LiTi3O2N2 (C2/m); r2SCAN; unit cell volume (Z = 4) 292.5 Å³
PdIrSi2 (P4mm); r2SCAN; unit cell volume (4 atoms) 55.88 Å³
Ti2Ga (P63/mmc); revTPSS; volume of the conventional unit cell 94.08 Å³; number of atoms in the cell 6
Y2Cu4As5 (I4/mmm); r2SCAN; volume of the conventional unit cell (Z = 2) 390.8 Å³
SmRhIn (P-62m); r2SCAN; volume of the conventional unit cell (Z = 3) 196.1 Å³
C24H28LiN8PrS4 (I-4); r2SCAN+rVV10; volume of the conventional unit cell 1445 Å³; number of atoms in the cell 132
B1 cesium hydride; r2SCANh; volume of the unit cell (8 atoms) 259.2 Å³; volume per atom 32.40 Å³
Li2AuTaSe2S2 (Fmm2); PET-MAD-S 1.6 (machine-learned potential); unit cell volume (Z = 4) 751.0 Å³; volume per atom 23.47 Å³
PbSi2C2Sn (P3m1); PBEsol; unit-cell volume (Z = 1) 104.1 Å³; volume per atom 17.35 Å³
Zr2HfC3 (Immm); PBEsol; unit-cell volume 150.7 Å³; number of formula units Z 2
Cu3Pt2GaIr6S16 (I-42m); HSE06; conventional cell volume 1962 Å³; number of formula units Z 4; volume per atom 17.52 Å³
Ba3OS2 (P-3m1); PBEsol; volume of the unit cell (Z = 1) 165.3 Å³
LiAlS2 (I-42d); r2SCAN; cell volume V 315.5 Å³; number of formula units Z 4; volume per atom 19.72 Å³
CdHgO2 (P63/mmc); SCAN+rVV10; unit-cell volume 130.4 Å³; number of formula units Z 2
zinc blende gallium bismuthide; PBEsol; volume of the conventional unit cell (8 atoms) 253.9 Å³
Ba2TeSe2 (I4/mmm); HSE06; cell volume V (10 atoms) 347.1 Å³